Simulation summary

Crystal	Space group	Method	Result
LaZnGa2Al4	P4/mmm	PBEsol+D3	conventional cell volume (Z = 1) 149.6 Å³; volume per atom 18.70 Å³
Y5Bi3	P63/mcm	r2SCAN+rVV10	cell volume (16 atoms) 460.2 Å³
α-Ti	P63/mmc	r²SCAN	unit-cell volume (2 atoms) 34.60 Å³
Hf3Ni6Zn2Ga	Immm	r²SCAN	unit cell volume 326.3 Å³; number of formula units Z 2; volume per atom 13.59 Å³
Rb2PoCl4	I4/mmm	r2SCAN+rVV10	unit cell volume (14 atoms) 467.3 Å³; volume per atom 33.38 Å³
Ba4CoO5	Cmcm	r2SCAN+U	conventional cell volume (40 atoms) 771.6 Å³; volume per atom 19.29 Å³
Tc9Al8Ge10	I4mm	PBEsol	volume of the conventional unit cell 758.7 Å³; number of atoms in the cell 54
C	P43212	PET-OMat-S (machine-learned potential)	unit cell volume 67.98 Å³; number of atoms in the cell 12
wurtzite BeSe	P63mc	r²SCAN	cell volume 68.88 Å³; number of atoms in the cell 4
SrHgPb	P63mc	r²SCAN	cell volume (6 atoms) 183.1 Å³
Pb4Se3Te	C2/m	vdW-DF3-opt2	unit cell volume 486.6 Å³; number of formula units Z 2; volume per atom 30.41 Å³
zabuyelite (Li2CO3)	C2/c	rVV10	unit cell volume 233.5 Å³; number of formula units Z 4; volume per atom 9.730 Å³